Calculated properties

With r2SCAN, we obtain for Mo on In's site next to Zr on In's site in bixbyite In2O3 in Ia-3 a lowest energy found at a separation of 5.08 Å relative to the nearest-neighbor pair (charge state +4) of -0.11 eV and a lowest energy found at a separation of 5.13 Å relative to the nearest-neighbor pair (charge state +4) of -0.13 eV.